Calculated properties

Ba-Pt-Cu-Zn compound Ba2Pt3CuZn4 [P-4m2, No. 115]; r²SCAN; E_hull 49 meV/atom; E_coh 3.66 eV per atom; D(E_F) 0.36 per eV per atom; unrenormalised electronic heat capacity coefficient 8.4 mJ/(mol K²); volumetric mass density 9.54 g/cm³; formation energy with SOC -0.542 eV per atom